DFT results

r²SCAN+U, quasi-harmonic to first order, at constant pressure, with the electrons' part, if any gives ZnNi9O10 (zinc nickel oxide) (P-1) a r2SCAN+U isobaric heat capacity at 300 K of 414 J/(mol K).

r²SCAN+U, quasi-harmonic to first order, at constant pressure, with the electrons' part, if any predicts that Tm2Mo2O7 (thulium molybdenum oxide) (I41/a) has a r2SCAN+U isobaric heat capacity at 300 K of 221 J/(mol K).

r²SCAN+U, quasi-harmonic to first order, at constant pressure, with the electrons' part, if any gives beta-MnO2 (P42/mnm) a r2SCAN+U isobaric heat capacity at 300 K of 51.9 J/(mol K). Experiment gives MnO2 (P42/mnm) a heat capacity of 54.02 J/(mol K) (pyrolusite, 298.15 K).

r²SCAN+U, quasi-harmonic to first order, at constant pressure, with the electrons' part, if any gives Na4Cu3FeO8 (sodium copper iron oxide) (R-3m) a r2SCAN+U isobaric heat capacity at 300 K of 330 J/(mol K).

r²SCAN+U, quasi-harmonic to first order, at constant pressure, with the electrons' part, if any gives TiTa2O6 (titanium tantalum oxide) (P42/mnm) a r2SCAN+U isobaric heat capacity at 300 K of 173.7 J/(mol K).

r²SCAN+U, quasi-harmonic to first order, at constant pressure, with the electrons' part, if any gives Y2Mo2O7 (yttrium molybdenum oxide) (I41/a) a r2SCAN+U isobaric heat capacity at 300 K of 219 J/(mol K).

r²SCAN+U, quasi-harmonic to first order, at constant pressure, with the electrons' part, if any predicts that Er2Mo2O7 (erbium molybdenum oxide) (P21) has a r2SCAN+U isobaric heat capacity at 300 K of 217 J/(mol K).

r²SCAN+U, quasi-harmonic to first order, at constant pressure, with the electrons' part, if any gives SmVO4 (P21/c) a r2SCAN+U isobaric heat capacity at 300 K of 112.2 J/(mol K).